Y5Al3C4 [No. 127] by DFT (r2SCAN) → bulk resistivity at room temperature 95.0 micro-ohm cm
Hf2V2N3 [Imm2] by DFT (r2SCAN) → bulk resistivity at room temperature 107.2 micro-ohm cm
BaCd2 [No. 227], lattice fixed to that of BaIn2 by DFT (r2SCAN) (remark: doubtful) → bulk resistivity at room temperature 118.5 micro-ohm cm
YRhAl5 [P4/mmm] by DFT-PBEsol → bulk resistivity at room temperature 10.8 micro-ohm cm